Simulation summary

Compound	Space group	System	Method	Remark	Result
AcNbO<sub>4</sub>	I4<sub>1</sub>/a	-	DFT-HSE06	-	calculated band gap 6.05 eV
LiYF4	I41/a	(101) surface, 9.3 Å film	DFT-HSE06	doubtful: the cell's symmetry or starting geometry may have kept it from a lower structure	CBM depth below vacuum 1.13 eV
rock-salt LaSb	Fm-3m	-	r2SCAN+rVV10	-	volume-normalised absorption cross-section of a small spherical particle in water over 400–700 nm 11 μm²/μm³; volume-normalised absorption cross-section of a small spherical particle in water over 700–1350 nm 4.9 μm²/μm³
K₃FrI₄	Cmmm, No. 65	-	DFT-r2SCAN	-	min. optical phonon freq. at Γ (imag. as negative) 24.44 1/cm; ⟨ε<sub>∞</sub>⟩ 2.724; n<sub>avg</sub> (long-wavelength limit, mean over directions) 1.651